PrDyO4H2 (space group Pm, #6) by r2SCAN shifted to the HSE06 gap (remark: 4f levels left out) => direct absorption edge (α = 1 μm⁻¹) 5.85 eV, computed energy difference ΔE (absorption onset minus band gap) 0.49 eV, direct absorption edge (α = 10 μm⁻¹) 6.23 eV, α_dir(589 nm) 0.00 per μm, ideal solar cell efficiency for a 0.5 μm thick absorber with direct absorption only 0.0 %
Li2AgPS4 (space group Pmn21) by r2SCAN shifted to the HSE06 gap => direct absorption edge (α = 1 μm⁻¹) 3.81 eV, computed energy difference ΔE (absorption onset minus band gap) 0.15 eV, direct absorption edge (α = 10 μm⁻¹) 4.04 eV, α_dir(589 nm) 0.00 per μm, ideal solar cell efficiency for a 0.5 μm thick absorber with direct absorption only 0.2 %
C18H16BrFO2 (space group P1, #1) by r2SCAN+rVV10 shifted to the HSE06 gap => direct absorption edge (α = 1 μm⁻¹) 4.92 eV, computed energy difference ΔE (absorption onset minus band gap) 0.06 eV, direct absorption edge (α = 10 μm⁻¹) 4.97 eV, α_dir(589 nm) 0.00 per μm, ideal solar cell efficiency for a 0.5 μm thick absorber with direct absorption only 0.0 %
ThFr3F7 (space group Cm, #8) by r2SCAN shifted to the HSE06 gap + spin-orbit coupling => direct absorption edge (α = 1 μm⁻¹) 7.53 eV, computed energy difference ΔE (absorption onset minus band gap) 0.52 eV, direct absorption edge (α = 10 μm⁻¹) 8.48 eV, α_dir(589 nm) 0.00 per μm, ideal solar cell efficiency for a 0.5 μm thick absorber with direct absorption only 0.0 %
CaBi3O13P3 (space group P21/m, #11) by r2SCAN shifted to the HSE06 gap => direct absorption edge (α = 1 μm⁻¹) 4.03 eV, computed energy difference ΔE (absorption onset minus band gap) 0.80 eV, direct absorption edge (α = 10 μm⁻¹) 4.94 eV, α_dir(589 nm) 0.00 per μm, ideal solar cell efficiency for a 0.5 μm thick absorber with direct absorption only 0.5 %
P2Br4 (space group P-1) by r2SCAN+rVV10 shifted to the HSE06 gap => direct absorption edge (α = 1 μm⁻¹) 3.12 eV, computed energy difference ΔE (absorption onset minus band gap) 0.22 eV, direct absorption edge (α = 10 μm⁻¹) 4.57 eV, α_dir(589 nm) 0.00 per μm, ideal solar cell efficiency for a 0.5 μm thick absorber with direct absorption only 3.7 %
C14H13NO4 (space group Pc) by r2SCAN+rVV10 shifted to the HSE06 gap => direct absorption edge (α = 1 μm⁻¹) 3.80 eV, computed energy difference ΔE (absorption onset minus band gap) 0.11 eV, direct absorption edge (α = 10 μm⁻¹) 4.45 eV, α_dir(589 nm) 0.00 per μm, ideal solar cell efficiency for a 0.5 μm thick absorber with direct absorption only 0.3 %
Na5BiP4O14 (space group P-1, #2) by r2SCAN shifted to the HSE06 gap => direct absorption edge (α = 1 μm⁻¹) 6.16 eV, computed energy difference ΔE (absorption onset minus band gap) 0.12 eV, direct absorption edge (α = 10 μm⁻¹) 6.49 eV, α_dir(589 nm) 0.00 per μm, ideal solar cell efficiency for a 0.5 μm thick absorber with direct absorption only 0.0 %